Simulation summary

Formula	Space group	Case	Theory	Remark	Result
NiPd4AlAs	P4/mmm, #123	-	HSE06	-	calculated bandgap 0.0 eV
TiTa6Rh	Amm2, #38	-	r²SCAN	-	Fermi-level DOS including spin-orbit effects 0.90 per eV per atom; cohesive energy including spin-orbit coupling 7.06 eV/atom
non-crystalline Ga40O60	-	tellurium substitutional on gallium, average over sites	HSE06	this method failed its lab check; a learned potential made the glass	defect U_eff, charge state +2 -0.92 eV; defect U_eff, charge state +1 3.04 eV
MoRh5	P-62m, #189	-	r²SCAN	-	11 component of the elastic stiffness tensor in Voigt notation 482 GPa; 12 component of the elastic stiffness tensor in Voigt notation 195 GPa; 13 component of the elastic stiffness tensor in Voigt notation 183 GPa; 33 component of the elastic stiffness tensor in Voigt notation 535 GPa; 44 component of the elastic stiffness tensor in Voigt notation 99.0 GPa
BaSrH3I	C2/m, #12	using the BaSrH3Br cell parameters	HSE06	-	calculated bandgap 3.0 eV
K2NaMoO4	I-4	-	r²SCAN+U	-	average spin moment m_s per Mo site including the moments it induces 1 μ_B
Ta2CdCl6	C2/m, #12	using the V2CdCl6 cell parameters	r²SCAN+D3(BJ)	-	wavenumber of the lowest-lying optical phonon at the Brillouin zone centre (negative if imaginary) 45.98 cm-1
F-43m GaAs(110) on P21/c Ca3WO6(010)	-	-	r²SCAN+rVV10 with HSE06 band edges	-	valence band offset E_v(GaAs) − E_v(Ca3WO6) 3.44 eV; conduction band offset E_c(GaAs) − E_c(Ca3WO6) 0.122 eV
SrSnIrO6	P-31c, #163	T/K = 600	r²SCAN	-	100 × F_cubic/F_harmonic at classical thermal displacements 21; Γ_4ph as a percentage of Γ_total for heat-carrying phonons 11; percentage of lattice thermal conductivity from wave-like tunnelling 11
W2NiAl3	R-3m, #166	-3% uniaxial strain parallel to [0001]	CHGNet 0.3.0 (machine-learned potential)	-	wavenumber of the lowest-lying optical phonon at the Brillouin zone centre (negative if imaginary) -79.80 cm-1
InPS3	Immm, #71	-	HSE06	-	average volume per atom 26 Å³/atom
CuGaSn	F-43m, #216	-	HSE06	-	calculated bandgap 0.0 eV
Co2In9	P21/c, #14	-	r²SCAN	-	calculated bandgap 0.0 eV
Sc6Pd5Bi	Immm, #71	-	r²SCAN	-	Fermi-level DOS including spin-orbit effects 0.52 per eV per atom
Rb2Pt(OH)6	R-3, #148	-	r²SCAN	-	rubidium 4p occupation number per atom 6.0; occupied Rb 4p band center relative to the valence band maximum -9.41 eV; platinum 5d occupation number per atom 7.7; occupied Pt 5d band center relative to the valence band maximum -3.14 eV; oxygen 2p occupation number per atom 5.0; occupied O 2p band center relative to the valence band maximum -3.47 eV
Na2USnTe4	P2/m	-	r²SCAN+rVV10	-	uranium 6d occupation number per atom 2.4; uranium 5f occupation number per atom 2.9; occupied U 5f band center relative to the valence band maximum -0.90 eV; tin 5s occupation number per atom 1.9; occupied Sn 5s band center relative to the valence band maximum -5.62 eV; tin 5p occupation number per atom 1.9
Li2HgAlF8	Cmmm, #65	-	r²SCAN + SOC	-	orbital contribution to the Hg magnetic moment with spins oriented along the a axis 0.031 μ_B; mercury orbital moment m_orb for S ∥ c 0.125 μ_B
Hf4Ni3As8	P-4m2, #115	-	r²SCAN	-	average volume per atom 17 Å³/atom
Zr2Te3	P21/m, #11	-	r²SCAN+rVV10	-	Zr 4d PDOS at E_F (states/eV/Zr atom) 0.42; Te 5s PDOS at E_F (states/eV/Te atom) 0.003; Te 5p PDOS at E_F (states/eV/Te atom) 0.048
Sc2YSe	R3m, #160	-	r²SCAN	-	E_form -0.9 eV/atom
MgMn2Fe2(PO4)4	Pm, #6	-	r²SCAN+U shifted to the HSE06 gap	-	refractive index along the a axis at 589 nm 1.83; index of refraction along b at a wavelength of 589 nm 1.98; refractive index n_c at 589 nm 1.99
BaNiF5	Immm, #71	-	r²SCAN+U	-	largest on-site spin moment (sphere-integrated) 0.91 μ_B
Cu3ZnO4	P-43m, #215	-	PBEsol+DMFT	-	largest persistent d-electron local moment in the paramagnet 0.937 μ_B; largest equal-time local magnetic moment of any d shell 0.973 μ_B
Ba3Ta2O7	I4/mmm, #139	-	HSE06	-	bandgap calculated with spin–orbit coupling (SOC) 0.00 eV